Calculated properties

sodium nickel indium oxide (Na2NiInO4) (P2/m) was studied in r2SCAN+U, where its magnetic moment per formula unit equals 1.00 μB. Co2GeO5 (R32) was studied in r2SCAN+U, where its total spin moment equals 0.00 μB/formula unit. Within LDA+U, H4MnO2Br2 (C2/m) (remark: not the ground state) is found to have a magnetic moment of 5.00 μB/formula unit. Within HSE06, Ba3IrO6 (C2/m) (remark: other calculations of this phase find no net moment) is found to have a net magnetisation per formula unit of 3.0 μ_B. Within r2SCAN+rVV10, SrZrSb (P4/nmm) is found to have a magnetic moment of 0.00 μB per formula unit. yttrium manganese ruthenium silicide (YMnRuSi2) (I-4m2) was studied in PBEsol (remark: doubtful: it relaxed to a cell whose proportions differ from the given one's by over 8%), where its total spin moment equals 2.60 μB/formula unit. calcium germanide (CaGe) (Cmcm) was studied in r2SCAN, where its magnetic moment equals 0.00 μB per formula unit. RbCrP2Se7 (C2) was studied in r2SCAN+rVV10, where its magnetic moment per formula unit equals 0.00 μB. the Cu-Au-Be-Zn compound Cu6Au3Be2Zn4 (Immm) was studied in r2SCAN, where its net magnetisation per formula unit equals 0.00 μ_B. the Co-Ag-Cu compound CoAg3Cu4 (P2/m) was studied in LDA (remark: another spin order may be lower), where its total spin moment per formula unit equals 1.44 μB. Within r2SCAN, NiO3Si (P21/c) is found to have a net magnetisation per formula unit of 0.00 μ_B. lithium bismuth palladium oxide (LiBiPd2O4) (P4/nmm) was studied in HSE06, where its net magnetic moment equals 0.00 μB per formula unit.